ordered CdSe₀.₅S₀.₅ [P4̄m2, #115] | r2SCAN+rVV10 and r2SCAN | dimensionless Fröhlich coupling strength for electrons: 0.440 | polaron binding energy E_pol (electron): 14 meV | polaronic electron mass: 0.13 m₀ | hole Fröhlich coupling constant: 1.02 | binding energy E_pol of a hole polaron: 32 meV | average energy of the polar longitudinal-optic modes: 31 meV
hexagonal BaBr2 [P-62m] | r2SCAN+rVV10 and r2SCAN | dimensionless Fröhlich coupling strength for electrons: 4.05 | polaron binding energy E_pol (electron): 71 meV | polaronic electron mass: 1.5 m₀ | hole Fröhlich coupling constant: 8.65 | average energy of the polar longitudinal-optic modes: 16 meV
baddeleyite-type niobium(V) oxynitride | r2SCAN meta-GGA | dimensionless Fröhlich coupling strength for electrons: 1.03 | polaron binding energy E_pol (electron): 91 meV | hole Fröhlich coupling constant: 1.21 | binding energy E_pol of a hole polaron: 106 meV | average energy of the polar longitudinal-optic modes: 87 meV
AuCuY₂O₄ [P6̄m2, #187] | r2SCAN meta-GGA | dimensionless Fröhlich coupling strength for electrons: 1.44 | polaron binding energy E_pol (electron): 77 meV | polaronic electron mass: 0.77 m₀ | hole Fröhlich coupling constant: 4.02 | binding energy E_pol of a hole polaron: 228 meV | average energy of the polar longitudinal-optic modes: 52 meV
Cd₂P₃Cl [C2/c, #15] | r2SCAN meta-GGA | dimensionless Fröhlich coupling strength for electrons: 0.950 | polaron binding energy E_pol (electron): 18 meV | polaronic electron mass: 0.43 m₀ | hole Fröhlich coupling constant: 1.13 | binding energy E_pol of a hole polaron: 21 meV | polaron effective mass mp* (holes): 0.62 m₀
Pd2P2O7 [C2/c] | r2SCAN meta-GGA | dimensionless Fröhlich coupling strength for electrons: 1.10 | polaron binding energy E_pol (electron): 93 meV | polaronic electron mass: 1.6 m₀ | hole Fröhlich coupling constant: 3.19 | average energy of the polar longitudinal-optic modes: 84 meV
hafnium carbodiimide [Pbcn, #60] | r2SCAN meta-GGA | dimensionless Fröhlich coupling strength for electrons: 2.62 | polaron binding energy E_pol (electron): 184 meV | polaronic electron mass: 1.9 m₀ | hole Fröhlich coupling constant: 2.98 | binding energy E_pol of a hole polaron: 208 meV | polaron effective mass mp* (holes): 2.6 m₀
arsenopyrite-type RhP2 [P21/c] | r2SCAN meta-GGA | dimensionless Fröhlich coupling strength for electrons: 0.293 | polaron binding energy E_pol (electron): 13 meV | polaronic electron mass: 1.8 m₀ | average energy of the polar longitudinal-optic modes: 45 meV
CuLa₃GeS₇ [P6₃, #173] | r2SCAN meta-GGA | dimensionless Fröhlich coupling strength for electrons: 1.68 | polaron binding energy E_pol (electron): 53 meV | polaronic electron mass: 1.2 m₀ | hole Fröhlich coupling constant: 2.31 | binding energy E_pol of a hole polaron: 72 meV | average energy of the polar longitudinal-optic modes: 31 meV
cubic dicalcium stannide | r2SCAN meta-GGA | dimensionless Fröhlich coupling strength for electrons: 0.552 | polaron binding energy E_pol (electron): 13 meV | polaronic electron mass: 0.47 m₀ | hole Fröhlich coupling constant: 1.51 | binding energy E_pol of a hole polaron: 35 meV | polaron effective mass mp* (holes): 4.8 m₀
Ge3O4 [Pbam] | r2SCAN meta-GGA | dimensionless Fröhlich coupling strength for electrons: 1.95 | polaron binding energy E_pol (electron): 130 meV | polaronic electron mass: 1.2 m₀ | hole Fröhlich coupling constant: 2.43 | binding energy E_pol of a hole polaron: 162 meV | polaron effective mass mp* (holes): 2.2 m₀
orthorhombic magnesium germanium nitride [Pna2₁, #33] | r2SCAN meta-GGA | dimensionless Fröhlich coupling strength for electrons: 0.624 | polaron binding energy E_pol (electron): 59 meV | polaronic electron mass: 0.30 m₀ | hole Fröhlich coupling constant: 1.40 | binding energy E_pol of a hole polaron: 135 meV
CoAsO₄ [C2/m, #12] | r2SCAN+U+rVV10 and r2SCAN+U | dimensionless Fröhlich coupling strength for electrons: 1.66 | polaron binding energy E_pol (electron): 120 meV | hole Fröhlich coupling constant: 2.82 | binding energy E_pol of a hole polaron: 214 meV | average energy of the polar longitudinal-optic modes: 72 meV
ZrVO4F [C2/m] | r2SCAN meta-GGA | dimensionless Fröhlich coupling strength for electrons: 3.29 | polaron binding energy E_pol (electron): 253 meV | polaronic electron mass: 3.7 m₀ | hole Fröhlich coupling constant: 7.03 | average energy of the polar longitudinal-optic modes: 74 meV
Er₂Cs₃Br₉ [R3̄c, #167] | r2SCAN+rVV10 and r2SCAN | dimensionless Fröhlich coupling strength for electrons: 8.48 | hole Fröhlich coupling constant: 6.47 | average energy of the polar longitudinal-optic modes: 14 meV
LiCdPO4 [Pna21] | r2SCAN meta-GGA | dimensionless Fröhlich coupling strength for electrons: 2.73 | polaron binding energy E_pol (electron): 153 meV | polaronic electron mass: 0.81 m₀ | average energy of the polar longitudinal-optic modes: 54 meV
K2PrI5 [Pnma] | r2SCAN+rVV10 and r2SCAN | dimensionless Fröhlich coupling strength for electrons: 4.66 | polaron binding energy E_pol (electron): 82 meV | polaronic electron mass: 6.2 m₀ | hole Fröhlich coupling constant: 4.07 | binding energy E_pol of a hole polaron: 71 meV | average energy of the polar longitudinal-optic modes: 16 meV
paradamite (Zn₂AsO₅H) | r2SCAN meta-GGA | dimensionless Fröhlich coupling strength for electrons: 1.96 | polaron binding energy E_pol (electron): 108 meV | polaronic electron mass: 0.52 m₀ | hole Fröhlich coupling constant: 6.08 | average energy of the polar longitudinal-optic modes: 54 meV
In4Se3S [P63mc] | r2SCAN+rVV10 and r2SCAN | dimensionless Fröhlich coupling strength for electrons: 0.299 | polaron binding energy E_pol (electron): 8.5 meV | polaronic electron mass: 0.14 m₀ | hole Fröhlich coupling constant: 0.628 | binding energy E_pol of a hole polaron: 18 meV | polaron effective mass mp* (holes): 0.34 m₀
Cd4BeS5 [I-4] | r2SCAN meta-GGA | dimensionless Fröhlich coupling strength for electrons: 0.625 | polaron binding energy E_pol (electron): 24 meV | polaronic electron mass: 0.22 m₀ | hole Fröhlich coupling constant: 1.37 | binding energy E_pol of a hole polaron: 54 meV | polaron effective mass mp* (holes): 1.2 m₀
tribarium diarsenate [R3̄m, #166] | r2SCAN meta-GGA | dimensionless Fröhlich coupling strength for electrons: 3.40 | polaron binding energy E_pol (electron): 127 meV | polaronic electron mass: 0.90 m₀ | hole Fröhlich coupling constant: 8.99 | average energy of the polar longitudinal-optic modes: 36 meV
BiBa₄PO [I4mm, #107] | r2SCAN+rVV10 and r2SCAN | dimensionless Fröhlich coupling strength for electrons: 1.30 | polaron binding energy E_pol (electron): 27 meV | polaronic electron mass: 0.33 m₀ | hole Fröhlich coupling constant: 1.59 | binding energy E_pol of a hole polaron: 33 meV | polaron effective mass mp* (holes): 0.52 m₀
MgZnSe2 [P-4m2] | r2SCAN+rVV10 and r2SCAN | dimensionless Fröhlich coupling strength for electrons: 0.538 | polaron binding energy E_pol (electron): 19 meV | polaronic electron mass: 0.19 m₀ | hole Fröhlich coupling constant: 1.29 | binding energy E_pol of a hole polaron: 46 meV | polaron effective mass mp* (holes): 1.2 m₀
Rb2CdO2 [Pbcn] | r2SCAN meta-GGA | dimensionless Fröhlich coupling strength for electrons: 2.62 | polaron binding energy E_pol (electron): 89 meV | polaronic electron mass: 0.64 m₀ | average energy of the polar longitudinal-optic modes: 33 meV
wurtzite lithium bromide | r2SCAN meta-GGA | dimensionless Fröhlich coupling strength for electrons: 1.77 | polaron binding energy E_pol (electron): 85 meV | polaronic electron mass: 0.58 m₀ | hole Fröhlich coupling constant: 3.78 | binding energy E_pol of a hole polaron: 187 meV | average energy of the polar longitudinal-optic modes: 47 meV
Ta₂Sr₃O₈ [C2/c, #15] | r2SCAN meta-GGA | dimensionless Fröhlich coupling strength for electrons: 4.42 | polaron binding energy E_pol (electron): 301 meV | polaronic electron mass: 7.5 m₀ | hole Fröhlich coupling constant: 8.19 | average energy of the polar longitudinal-optic modes: 64 meV
SnB4S7 [Pmn21] | r2SCAN meta-GGA | dimensionless Fröhlich coupling strength for electrons: 1.26 | polaron binding energy E_pol (electron): 30 meV | polaronic electron mass: 0.69 m₀ | hole Fröhlich coupling constant: 1.39 | binding energy E_pol of a hole polaron: 34 meV | polaron effective mass mp* (holes): 0.90 m₀
Sr2MgSnO5 [Cmc21] | r2SCAN meta-GGA | dimensionless Fröhlich coupling strength for electrons: 1.89 | polaron binding energy E_pol (electron): 113 meV | polaronic electron mass: 0.51 m₀ | hole Fröhlich coupling constant: 5.19 | binding energy E_pol of a hole polaron: 331 meV | average energy of the polar longitudinal-optic modes: 59 meV
BaSb [P6̄m2, #187] | r2SCAN+rVV10 and r2SCAN | dimensionless Fröhlich coupling strength for electrons: 0.566 | polaron binding energy E_pol (electron): 8.9 meV | polaronic electron mass: 0.15 m₀ | hole Fröhlich coupling constant: 0.875 | binding energy E_pol of a hole polaron: 14 meV | polaron effective mass mp* (holes): 0.76 m₀
InLaF₆ [Fm3̄m, #225] | r2SCAN meta-GGA | dimensionless Fröhlich coupling strength for electrons: 5.67 | hole Fröhlich coupling constant: 9.65 | average energy of the polar longitudinal-optic modes: 43 meV
GaDy₃O₆ [Cmc2₁, #36] | r2SCAN meta-GGA | dimensionless Fröhlich coupling strength for electrons: 1.78 | polaron binding energy E_pol (electron): 121 meV | polaronic electron mass: 0.63 m₀ | hole Fröhlich coupling constant: 4.55 | binding energy E_pol of a hole polaron: 321 meV | average energy of the polar longitudinal-optic modes: 66 meV
BaLa2O4 [Cmcm] | r2SCAN meta-GGA | dimensionless Fröhlich coupling strength for electrons: 2.94 | polaron binding energy E_pol (electron): 169 meV | polaronic electron mass: 1.4 m₀ | hole Fröhlich coupling constant: 5.45 | binding energy E_pol of a hole polaron: 338 meV | average energy of the polar longitudinal-optic modes: 55 meV